DFT results

glassy Ta60Si40 / r²SCAN (remark: a learned potential made the glass; this method failed its lab check) / overall thermal conductivity λ at room temperature 4.23 W m-1 K-1 / thermal conductivity due to electrons at room temperature 3.80 W m-1 K-1 / phonon contribution to the thermal conductivity at room temperature 0.42 W m-1 K-1
amorphous Zr67Cu33 / r²SCAN (remark: a learned potential made the glass; this method failed its lab check) / overall thermal conductivity λ at room temperature 5.22 W m-1 K-1 / thermal conductivity due to electrons at room temperature 4.60 W m-1 K-1 / phonon contribution to the thermal conductivity at room temperature 0.62 W m-1 K-1